Simulation summary

r²SCAN predicts that AgO6RuTe (space group P-31c, no. 163) has an energy separation to the next valence band of the same spin of 0.01 eV. r2SCAN+U+rVV10 predicts that Br8MoRbTl2 (space group P2/m, no. 10) has an energy separation to the next valence band of the same spin of 0.32 eV. r2SCAN+U predicts that Ba2CoO5Y (space group P2_1, no. 4) has an energy separation to the next valence band of the same spin of 0.00 eV. r²SCAN gives Cr3KS5 (space group C2/m, no. 12) an energy separation to the next valence band of the same spin of 0.00 eV. r2SCAN+U predicts that F8In2NaW (space group C2/m, no. 12) has an energy separation to the next valence band of the same spin of 1.52 eV. r²SCAN gives Sr2CmNbO6 (space group P2_1/c, no. 14) an energy separation to the next valence band of the same spin of 0.00 eV. r2SCAN+rVV10 predicts that C4H4CoN2O6V2 (space group C2/c, no. 15) has an energy separation to the next valence band of the same spin of 0.06 eV. r2SCAN+U gives AgCuF6Fe (space group C2/c, no. 15) an energy separation to the next valence band of the same spin of 0.00 eV. r2SCAN+U gives F2MgMnO8P2V (space group P-1, no. 2) an energy separation to the next valence band of the same spin of 0.97 eV. r2SCAN+U predicts that Co2HAsO6 (space group P1) has an energy separation to the next valence band of the same spin of 0.06 eV. r²SCAN gives N8Na3TaU3 (space group R-3m, no. 166) an energy separation to the next valence band of the same spin of 0.00 eV. r²SCAN predicts that K3Sc3TcO8 (space group R-3m) has an energy separation to the next valence band of the same spin of 0.09 eV.